{"formula": "copper germanate (CuGeO₃)", "sg": "#148", "xc": "DFT-r2SCAN", "elastic constant C11 [GPa]": 112, "elastic constant C12 [GPa]": 64.3, "elastic constant C13 [GPa]": 48.4, "elastic constant C33 [GPa]": 121, "elastic constant C44 [GPa]": 28.4, "elastic constant C14 [GPa]": 12.3}
{"formula": "La₂Mg₃Zn₂", "sg": "#12", "xc": "DFT-r2SCAN", "elastic constant C44 [GPa]": 30.2, "elastic constant C55 [GPa]": 9.8, "elastic constant C66 [GPa]": 28.7, "elastic constant C15 [GPa]": 4.1, "elastic constant C25 [GPa]": -5.8, "elastic constant C35 [GPa]": -5.9}
{"formula": "CrMn₃As₄", "sg": "#10", "xc": "DFT-r2SCAN", "elastic constant C46 [GPa]": 3.9}
{"formula": "spinel Mn₂FeO₄", "sg": "#141", "xc": "r²SCAN+U", "elastic constant C11 [GPa]": 297, "elastic constant C12 [GPa]": 79.4, "elastic constant C13 [GPa]": 108, "elastic constant C33 [GPa]": 179, "elastic constant C44 [GPa]": 62.0, "elastic constant C66 [GPa]": 23.6}
{"formula": "C₂₀H₂₈N₆O₆", "sg": "#2", "xc": "r²SCAN+rVV10", "elastic constant C44 [GPa]": 11.8, "elastic constant C55 [GPa]": 15.0, "elastic constant C66 [GPa]": 5.3, "elastic constant C14 [GPa]": -8.2, "elastic constant C15 [GPa]": 7.5, "elastic constant C16 [GPa]": -3.7}
{"formula": "Ag₂HgGeS₄", "sg": "#121", "xc": "DFT-r2SCAN", "elastic constant C11 [GPa]": 73.2, "elastic constant C12 [GPa]": 54.9, "elastic constant C13 [GPa]": 53.9, "elastic constant C33 [GPa]": 77.0, "elastic constant C44 [GPa]": 19.8, "elastic constant C66 [GPa]": 25.8}
{"formula": "BaLaAuSe₂S", "sg": "#63", "xc": "r²SCAN+rVV10", "elastic constant C44 [GPa]": 24.0, "elastic constant C55 [GPa]": 27.6, "elastic constant C66 [GPa]": 36.9}
{"formula": "ErCd₃", "sg": "#63", "xc": "DFT-r2SCAN", "elastic constant C44 [GPa]": 31.1, "elastic constant C55 [GPa]": 46.8, "elastic constant C66 [GPa]": 26.4}
{"formula": "Ge7Si9", "sg": "Pm", "xc": "DFT-r2SCAN", "elastic constant C46 [GPa]": 0.0}
{"formula": "Zr₂Fe₂Al", "sg": "#71", "xc": "DFT-r2SCAN", "elastic constant C44 [GPa]": 39.5, "elastic constant C55 [GPa]": 59.4, "elastic constant C66 [GPa]": 77.1}
{"formula": "CaLa₂RuO₆", "sg": "#14", "xc": "DFT-r2SCAN", "elastic constant C44 [GPa]": 56.7, "elastic constant C55 [GPa]": 48.0, "elastic constant C66 [GPa]": 59.7, "elastic constant C15 [GPa]": 3.3, "elastic constant C25 [GPa]": -7.6, "elastic constant C35 [GPa]": -3.1}
{"formula": "NiRhGe2", "sg": "Pmc21", "xc": "DFT-r2SCAN", "elastic constant C44 [GPa]": 110, "elastic constant C55 [GPa]": 107, "elastic constant C66 [GPa]": 85.9}